Calculated properties

r2SCAN gives MgRuCo2C (P4/mmm) (remark: without LO-TO splitting) a highest zone-center phonon frequency of 579 cm-1. PET-OMat-S (machine-learned potential) gives SnZrBr6 (R-3) (remark: without LO-TO splitting) a highest zone-center phonon frequency of 191 cm-1. vdW-DF2 predicts that Kr (krypton) (Pm-3n) (remark: without LO-TO splitting) has a highest zone-center phonon frequency of 87 cm-1. r²SCAN+D3(BJ) gives LiIrS2 (P-3m1) (remark: without LO-TO splitting) a highest zone-center phonon frequency of 355 cm-1.